DFT results

We ran DFT (PBEsol) on AgPd2MgCa3 (space group #63) and found that its ρ(300 K) for 8 nm × 8 nm wire is 22.8 μΩ-cm.